First-principles data

Task: estimate the r2SCAN result for LaPd6Si3 [Pnma].
Answer: volume of the conventional unit cell (40 atoms) 673.2 Å³

Q: What does PET-OMAD-S (machine-learned potential) give for SrZn$_2$As$_2$ (strontium zinc arsenide) [P$\bar{3}$m1]?
A: The volume of the conventional unit cell is 109.1 Å³, the number of formula units Z is 1 and the volume per atom is 21.83 Å³.

Task: estimate the r2SCAN result for Ac12Ni2Sn3 [I4/mmm].
Answer: volume of the conventional unit cell 1253 Å³ and number of formula units Z 2

Q: What does PBEsol give for Gd6Ga2CO [Fm-3m]?
A: The volume of the conventional unit cell (Z = 4) is 869.3 Å³.